Computed values

1. EuMg2Sb2 (P-3m1): r²SCAN+rVV10 electron effective mass m* 0.30 mₑ
2. ordered Cd0.875Hg0.125Te (P3m1, trigonal): Stillinger-Weber (force field) C44 17.42 GPa, Poisson's ratio (Hill) 0.304, polycrystalline P-wave velocity 3.332 km s⁻¹, transverse elastic wave velocity in the polycrystal 1.768 km s⁻¹, Debye temperature Θ_D from the average sound velocity 181.7 K
3. gadolinium indium oxide GdInO3 (Pnma, orthorhombic): r2SCAN meta-GGA compression modulus 165 GPa
4. CaMg3Si4O12 (C2, monoclinic), electron carriers: r²SCAN + SOC thermopower at 600 K for a doping level of 1e+18 cm⁻³ -486 μV K⁻¹, thermopower at 600 K for a doping level of 1e+19 cm⁻³ -290 μV K⁻¹, thermopower at 600 K for a doping level of 1e+20 cm⁻³ -118 μV K⁻¹
5. YbH4P2 (I4_1/amd, tetragonal): r2SCAN meta-GGA formation energy -0.4 eV per atom
6. film of ZrH2(112) [I4/mmm] on SiGe(110) [F-43m]: r²SCAN+rVV10 (remark: this method failed a lab check: work of separation) work of separation 2.15 J/m2
7. potassium platinum chloride K2PtCl4 (P4/mmm, tetragonal), at 300 K: r²SCAN+rVV10 κ_L 0.96 W m⁻¹ K⁻¹, lattice contribution to thermal conductivity in the isotopically pure limit 0.97 W m⁻¹ K⁻¹, lattice thermal conductivity κ_L for 100 nm grains 0.78 W m⁻¹ K⁻¹, phonon thermal diffusivity 0.68 mm²/s, volumetric heat capacity at constant volume 1.40 MJ/(m³ K), heat-capacity-weighted mean anharmonic linewidth relative to frequency (%) 5.5
8. ruthenium boride RuB4 (Pmmn, orthorhombic): r2SCAN meta-GGA (remark: metallic, and in good metals electrons carry most of the heat) Pugh ratio (K/G) 1.35, longitudinal acoustic velocity 9.68 km s⁻¹, transverse acoustic velocity 5.90 km s⁻¹, mean sound velocity v_m 6.52 km s⁻¹, Θ_D 968 K, theoretical minimum κ_L 3.0 W m⁻¹ K⁻¹
9. titanium molybdenum boride Ti2MoB2 (P4/mbm, tetragonal): r2SCAN meta-GGA free-carrier plasma energy without interband screening 5.09 eV, lowest principal unscreened plasma frequency 4.18 eV, first (lowest) plasmon energy 21.89 eV, solar absorptance of an opaque sample 43 %, luminous transmittance of a 10 nm thick film 23 %, spectral width of the hyperbolic regime 0.00 eV
10. Ba2GeO4 (P21/c), Ge vacancy: HSE06 hybrid DFT E(0/2-) - E_VBM 2.83 eV, E_CBM - E(0/2-) 3.00 eV, E(2-/4-) - E_VBM 3.32 eV, E_CBM - E(2-/4-) 2.50 eV
11. lanthanum rhodium zinc germanide LaRhZnGe2 (I-4m2, tetragonal): r2SCAN meta-GGA R(450 nm) 48 %, R(550 nm) 49 %, R(633 nm) 50 %, R(650 nm) 50 %
12. ScVSbO6 (C2/c, monoclinic): r²SCAN+U μ_0M_s 0.11 T